First-principles data

crystal, symmetry, functional, result
Hf3CAs, Cmcm, r²SCAN, "electrons per atom (filled shells, As 4p) 3.7; band centre from the Fermi level (filled shells, As 4p) -4.25 eV"
Hf3Co4Ge2Si2, No. 71, r²SCAN, "electrons per atom (filled shells, Hf 5d) 3.2; band centre from the Fermi level (filled shells, Hf 5d) -2.96 eV; electrons per atom (filled shells, Co 3d) 7.9; band centre from the Fermi level (filled shells, Co 3d) -1.99 eV; electrons per atom (filled shells, Ge 4s) 1.3; band centre from the Fermi level (filled shells, Ge 4s) -9.55 eV"
GdCo4B, No. 191, r²SCAN, "electrons per atom (filled shells, Gd 5d) 2.4; band centre from the Fermi level (filled shells, Gd 5d) -2.92 eV; electrons per atom (filled shells, Gd 4f) 7.0; band centre from the Fermi level (filled shells, Gd 4f) -4.79 eV; electrons per atom (filled shells, Co 3d) 7.8; band centre from the Fermi level (filled shells, Co 3d) -2.50 eV"
Y2(SeO3)3, P63/m, r²SCAN, "electrons per atom (filled shells, Y 4d) 1.2; band centre from the valence band top (filled shells, Y 4d) -2.83 eV; electrons per atom (filled shells, Se 4p) 2.1; band centre from the valence band top (filled shells, Se 4p) -4.36 eV; electrons per atom (filled shells, O 2p) 4.9; band centre from the valence band top (filled shells, O 2p) -2.12 eV"
LaCoSiN, No. 129, r²SCAN, "electrons per atom (filled shells, Si 3p) 2.4; band centre from the Fermi level (filled shells, Si 3p) -3.75 eV; electrons per atom (filled shells, N 2p) 4.1; band centre from the Fermi level (filled shells, N 2p) -3.51 eV"
Sc8CP3Te4, R-3m, r²SCAN, "electrons per atom (filled shells, Sc 3d) 1.8; electrons per atom (filled shells, C 2p) 3.6; band centre from the Fermi level (filled shells, C 2p) -2.50 eV; electrons per atom (filled shells, P 3p) 4.1; band centre from the Fermi level (filled shells, P 3p) -3.42 eV; electrons per atom (filled shells, Te 5s) 1.7"
Zn2AsCl, No. 122, r²SCAN, "electrons per atom (filled shells, Cl 3p) 5.7; band centre from the valence band top (filled shells, Cl 3p) -4.04 eV"
Cs4U3Si4O17, No. 8, r²SCAN+U, "electrons per atom (filled shells, Si 3p) 0.9; band centre from the valence band top (filled shells, Si 3p) -6.25 eV; electrons per atom (filled shells, O 2p) 4.9; band centre from the valence band top (filled shells, O 2p) -4.44 eV"
C8H8BrN3O2S, No. 2, r²SCAN+rVV10, "electrons per atom (filled shells, N 2p) 3.7; band centre from the valence band top (filled shells, N 2p) -6.30 eV; electrons per atom (filled shells, S 3p) 4.4; band centre from the valence band top (filled shells, S 3p) -1.69 eV; electrons per atom (filled shells, Br 4p) 5.0; band centre from the valence band top (filled shells, Br 4p) -2.29 eV"
C6H7ClIN, No. 29, r²SCAN+rVV10, "electrons per atom (filled shells, I 5p) 4.9; band centre from the valence band top (filled shells, I 5p) -1.11 eV; electrons per atom (filled shells, Cl 3p) 5.7; band centre from the valence band top (filled shells, Cl 3p) -1.29 eV"
NaTlSiF6, P312, r²SCAN, "electrons per atom (filled shells, Tl 6s) 1.9; band centre from the valence band top (filled shells, Tl 6s) -1.15 eV; electrons per atom (filled shells, Tl 6p) 0.3; band centre from the valence band top (filled shells, Tl 6p) -3.25 eV; electrons per atom (filled shells, Si 3p) 0.6; band centre from the valence band top (filled shells, Si 3p) -4.99 eV"
Fe3Zn, No. 65, r²SCAN, "electrons per atom (filled shells, Fe 3d) 6.8; band centre from the Fermi level (filled shells, Fe 3d) -2.50 eV; electrons per atom (filled shells, Zn 3d) 10; band centre from the Fermi level (filled shells, Zn 3d) -7.71 eV"
C7H8AgN5O3, No. 2, r²SCAN+rVV10, "electrons per atom (filled shells, N 2p) 3.0; band centre from the valence band top (filled shells, N 2p) -5.97 eV; electrons per atom (filled shells, H 1s) 0.6; band centre from the valence band top (filled shells, H 1s) -5.97 eV"
RhGeF6, No. 2, r²SCAN, "electrons per atom (filled shells, F 2p) 5.6; band centre from the valence band top (filled shells, F 2p) -5.17 eV"
Ca2Ag3Zn4In, No. 115, r²SCAN, "electrons per atom (filled shells, Ag 4d) 9.9; band centre from the Fermi level (filled shells, Ag 4d) -5.25 eV; electrons per atom (filled shells, Zn 3d) 10; band centre from the Fermi level (filled shells, Zn 3d) -7.53 eV; electrons per atom (filled shells, In 5s) 1.6; band centre from the Fermi level (filled shells, In 5s) -5.61 eV"
EuNiIn2, No. 63, r²SCAN, "electrons per atom (filled shells, In 5s) 1.1; band centre from the Fermi level (filled shells, In 5s) -5.85 eV; electrons per atom (filled shells, In 5p) 2.1; band centre from the Fermi level (filled shells, In 5p) -2.70 eV"
BaBSe3, No. 12, r²SCAN+rVV10, "electrons per atom (filled shells, Ba 5p) 6.0; band centre from the Fermi level (filled shells, Ba 5p) -12.74 eV; electrons per atom (filled shells, B 2p) 2.3; electrons per atom (filled shells, Se 4p) 4.6; band centre from the Fermi level (filled shells, Se 4p) -2.49 eV"
Pd2ZnAl4, No. 123, r²SCAN, "electrons per atom (filled shells, Pd 4d) 9.3; band centre from the Fermi level (filled shells, Pd 4d) -4.48 eV; electrons per atom (filled shells, Zn 3d) 9.9; band centre from the Fermi level (filled shells, Zn 3d) -8.39 eV; electrons per atom (filled shells, Al 3p) 2.3; band centre from the Fermi level (filled shells, Al 3p) -3.99 eV"
MnFe3B4, Pmm2, r²SCAN, "electrons per atom (filled shells, Mn 3d) 5.8; band centre from the Fermi level (filled shells, Mn 3d) -2.92 eV; electrons per atom (filled shells, Fe 3d) 6.7; band centre from the Fermi level (filled shells, Fe 3d) -3.19 eV; electrons per atom (filled shells, B 2p) 2.7; band centre from the Fermi level (filled shells, B 2p) -5.69 eV"
La4IrPtI2, No. 10, r²SCAN+rVV10, "electrons per atom (filled shells, Pt 5d) 8.8; band centre from the Fermi level (filled shells, Pt 5d) -4.00 eV; electrons per atom (filled shells, I 5p) 5.3; band centre from the Fermi level (filled shells, I 5p) -5.05 eV"
KLuSe2, R-3m, r²SCAN+rVV10, "electrons per atom (filled shells, K 3p) 6.0; band centre from the valence band top (filled shells, K 3p) -13.35 eV; electrons per atom (filled shells, Lu 5d) 1.8; electrons per atom (filled shells, Lu 4f) 14; band centre from the valence band top (filled shells, Lu 4f) -4.18 eV; electrons per atom (filled shells, Se 4p) 4.9"
(NH4)2MoS4, No. 62, r²SCAN+rVV10, "electrons per atom (filled shells, S 3p) 4.6; band centre from the valence band top (filled shells, S 3p) -1.76 eV"
C26H32N8O6S2, No. 2, r²SCAN+rVV10, "electrons per atom (filled shells, N 2p) 3.8; band centre from the valence band top (filled shells, N 2p) -5.01 eV; electrons per atom (filled shells, S 3p) 1.5; band centre from the valence band top (filled shells, S 3p) -7.86 eV"
AgRuO3, No. 167, r²SCAN, "electrons per atom (filled shells, Ag 4d) 9.8; band centre from the valence band top (filled shells, Ag 4d) -2.35 eV; electrons per atom (filled shells, Ru 4d) 5.6; band centre from the valence band top (filled shells, Ru 4d) -4.43 eV; electrons per atom (filled shells, O 2p) 4.8; band centre from the valence band top (filled shells, O 2p) -4.13 eV"
Cu5Ag2, No. 12, r²SCAN, "electrons per atom (filled shells, Cu 3d) 9.8; band centre from the Fermi level (filled shells, Cu 3d) -2.81 eV; electrons per atom (filled shells, Ag 4d) 9.8; band centre from the Fermi level (filled shells, Ag 4d) -5.12 eV"
CrSbF4, No. 31, r²SCAN+U, "electrons per atom (filled shells, F 2p) 5.6; band centre from the valence band top (filled shells, F 2p) -5.97 eV"
Y5InGa2, No. 140, r²SCAN, "electrons per atom (filled shells, Ga 4s) 1.1; band centre from the Fermi level (filled shells, Ga 4s) -6.31 eV; electrons per atom (filled shells, Ga 4p) 2.6; band centre from the Fermi level (filled shells, Ga 4p) -1.69 eV"
La3C2I3, No. 20, r²SCAN+rVV10, "electrons per atom (filled shells, La 5d) 2.0; electrons per atom (filled shells, La 4f) 0.2; band centre from the valence band top (filled shells, La 4f) -2.42 eV; electrons per atom (filled shells, C 2p) 3.0; band centre from the valence band top (filled shells, C 2p) -3.80 eV; electrons per atom (filled shells, I 5p) 5.2"
Ca2BiCrO6, Cmc21, r²SCAN+U, "electrons per atom (filled shells, O 2p) 5.0; band centre from the valence band top (filled shells, O 2p) -3.69 eV"
Rb2HgZn2Br6, No. 2, r²SCAN+rVV10, "electrons per atom (filled shells, Rb 4p) 6.0; band centre from the valence band top (filled shells, Rb 4p) -9.85 eV; electrons per atom (filled shells, Hg 5d) 10; band centre from the valence band top (filled shells, Hg 5d) -4.29 eV; electrons per atom (filled shells, Zn 3d) 10; band centre from the valence band top (filled shells, Zn 3d) -6.11 eV"
Ca4Pd3, No. 15, r²SCAN, "electrons per atom (filled shells, Pd 4d) 9.7; band centre from the Fermi level (filled shells, Pd 4d) -2.85 eV"
BaSrSn4, No. 216, r²SCAN, "electrons per atom (filled shells, Ba 5p) 6.0; band centre from the Fermi level (filled shells, Ba 5p) -14.35 eV; electrons per atom (filled shells, Sn 5s) 1.7; band centre from the Fermi level (filled shells, Sn 5s) -6.80 eV; electrons per atom (filled shells, Sn 5p) 2.9; band centre from the Fermi level (filled shells, Sn 5p) -2.65 eV"